Computed values

When ordered Mg0.25Cd0.75S0.25Se0.75 in R3m is calculated with r2SCAN meta-GGA, the ΔHf is -0.95 eV per atom.
When TaRu3Co2 in P-6m2 is calculated with rMS-RPBEl, the ΔHf is 0.19 eV per atom.
When CuMg2GaS4 in I-42m is calculated with r2SCAN meta-GGA, the ΔHf is -1.16 eV per atom.
We ran r2SCAN+U on Ba4FeTa10O30 in Imm2 and found that its ΔHf is -3.27 eV per atom.
When MnTi2Ta17Nb4S16 in Pm is calculated with DFT-LDA, the ΔHf is -0.84 eV per atom.
When Ru2CuNi in Pmm2 is calculated with rSCAN (remark: doubtful: it includes the strain energy of another functional's geometry), the ΔHf is 0.15 eV per atom.
We ran DFT (PBEsol) on In3Al3P5N in P3m1 and found that its ΔHf is -0.33 eV per atom.
We ran r2SCAN+U on CuCr4O12 in C2 and found that its ΔHf is -1.49 eV per atom.
We ran rev-vdW-DF2 on TiSn2Pt2S10 in P3m1 and found that its ΔHf is -0.67 eV per atom.
We ran TPSS on CaScPb6 in P4/mmm (remark: doubtful: it includes the strain energy of another functional's geometry) and found that its ΔHf is -0.25 eV per atom.
When NaMgAs in R-3m is calculated with PET-MAD-S 1.6 (machine-learned potential), the ΔHf is -0.78 eV per atom.
We ran r2SCAN meta-GGA on Ba2AgAl3Sn4 in P-4m2 and found that its ΔHf is -0.39 eV per atom.
When Ba2Pt7Ga12 in P-6 is calculated with r2SCAN meta-GGA, the ΔHf is -0.72 eV per atom.
We ran DFT (PBEsol) on YIn2Ga2 in I4/mmm and found that its ΔHf is -0.13 eV per atom.
We ran r2SCAN meta-GGA on La2AuS4 in P21/c and found that its ΔHf is -1.80 eV per atom.
When Hf2WCr3 in R-3m is calculated with r2SCAN+rVV10, the ΔHf is 0.04 eV per atom.
When C17H14O2 in Cc is calculated with r2SCAN+rVV10, the ΔHf is -0.11 eV per atom.
When C4H6O5N6 in P21 is calculated with r2SCAN+rVV10, the ΔHf is -0.19 eV per atom.
When ordered Hg0.5Zn0.5S in R3m is calculated with HSE06 hybrid DFT, the ΔHf is -0.58 eV per atom.
When CaLiAs in I4/mmm is calculated with r2SCAN meta-GGA, the ΔHf is -1.05 eV per atom.
We ran r2SCAN meta-GGA on RbNbMoO6 in P3 and found that its ΔHf is -2.45 eV per atom.
When MgPtZn in Amm2 is calculated with OFR2 (remark: doubtful: it includes the strain energy of another functional's geometry), the ΔHf is -0.57 eV per atom.
When ZrVTe4 in P-3m1 ((1,1) superlattice) is calculated with DFT-LDA (remark: doubtful: it includes the strain energy of another functional's geometry), the ΔHf is -0.55 eV per atom.
When Zr2TaS6 in C2/m is calculated with r2SCAN+rVV10, the ΔHf is -1.56 eV per atom.